DFT results

At the HSE06 level, tetragonal Ag₂CuPSe₄ (I4̄, tetragonal) shows a cell volume (Z = 2) of 378.9 Å³.

According to PET-OMat-S (machine-learned potential), cubic Zr₃Ir (Pm3̄n, cubic) has a cell volume (Z = 2) of 159.3 Å³.

According to r²SCAN, hexagonal Sc₆CuTeSe (P6̄2m, hexagonal) has a cell volume (18 atoms) of 376.4 Å³.

According to PBEsol, TaSnS2 (P63/mmc) has a cell volume (8 atoms) of 162.9 Å³.

At the MACE-MPA-0 (machine-learned potential) level, post-aragonite SrCO3 (Pmmn) shows a cell volume of 123.0 Å³ and a number of formula units Z of 2.

According to r²SCAN, Hf3ZrN4 (Pmm2) has a cell volume of 93.80 Å³, a number of formula units Z of 1 and a volume per atom of 11.72 Å³.

According to r²SCAN, Na2CdSn (P63/mmc) has a cell volume (Z = 2) of 216.2 Å³.

At the r²SCAN level, LaMgSiB3 (P4/mmm) shows a cell volume of 177.5 Å³, a number of formula units Z of 2 and a volume per atom of 14.79 Å³.

According to r²SCAN, Be2Sn2AsP3 (C2) has a cell volume of 327.4 Å³ and a number of atoms in the cell of 16.

At the r²SCAN level, hexagonal TiTa₄S₈ (P6₃/mmc, hexagonal) shows a cell volume of 476.3 Å³ and a number of atoms in the cell of 26.

At the MACE-MPA-0 (machine-learned potential) level, Ca2ZrHfO6 (P4mm) shows a cell volume of 145.0 Å³ and a number of atoms in the cell of 10.

According to PBEsol, monoclinic CsTl₂TaO₄ (Cm, monoclinic) has a cell volume (Z = 2) of 364.9 Å³.

At the r²SCAN+SOC level, orthorhombic CaMgIn (Pnma, orthorhombic) shows a cell volume (Z = 4) of 329.9 Å³ and a volume per atom of 27.49 Å³.

At the PBEsol level, Sc2TiB4N (R-3m) shows a cell volume (hexagonal axes) of 229.7 Å³, a number of formula units Z of 3 and a volume per atom of 9.570 Å³.

At the r²SCAN level, monoclinic Y₂ThNi₂ (C2/m, monoclinic) shows a cell volume (Z = 4) of 468.6 Å³ and a volume per atom of 23.43 Å³.

According to r²SCAN, tetragonal LaMgIn₂Al (I4̄m2, tetragonal) has a cell volume of 252.0 Å³ and a number of atoms in the cell of 10.

At the PBEsol level, rhombohedral Cd₃Hg₂SeTe₄ (R3m, rhombohedral) shows a cell volume (hexagonal axes) of 992.1 Å³ and a number of formula units Z of 3.

At the r²SCAN level, orthorhombic KOsO₂Cl₂ (C222₁, orthorhombic) shows a cell volume (Z = 4) of 409.9 Å³.

At the MACE-MPA-0 (machine-learned potential) level, monoclinic PdPtNi₂SiGe (P2₁/m, monoclinic) shows a cell volume (Z = 2) of 161.7 Å³ and a volume per atom of 13.47 Å³.

At the HSE06 level, MgCdHgZnS4 (Pm) shows a cell volume of 187.2 Å³ and a number of formula units Z of 1.

At the r²SCAN+rVV10 level, cubic Rb₂NaNiCl₆ (Fm3̄m, cubic) shows a cell volume (Z = 4) of 985.2 Å³ and a volume per atom of 24.63 Å³.

According to r²SCAN, rhombohedral Mg₂Sn₇Te₁₀ (R3̄m, rhombohedral) has a cell volume (hexagonal axes) of 1893 Å³ and a number of atoms in the cell of 57.

At the B3LYP level, antifluorite Li₂S (Fm3̄m, cubic) shows a cell volume (Z = 4) of 187.3 Å³.

According to PET-OMat-S (machine-learned potential), tetragonal SnGe₂SiTe₈ (P4̄, tetragonal) (remark: doubtful: it relaxed to a cell whose proportions differ from the given one's by over 8%) has a cell volume of 456.6 Å³, a number of formula units Z of 1 and a volume per atom of 38.05 Å³.